Calculated properties

When manganous carbonate (#13) is calculated with GW (G0W0 from r²SCAN), the calculated energy gap is 6.29 eV.
We ran HSE06 on Ba6As2NS (P21/c) and found that its calculated energy gap is 0.00 eV.
When Fe2RbCl6 (#5) is calculated with r²SCAN+U+rVV10, the calculated energy gap is 1.23 eV.
We ran evGW0@r²SCAN on Cd3LiRbO4 (#8) and found that its calculated energy gap is 1.99 eV.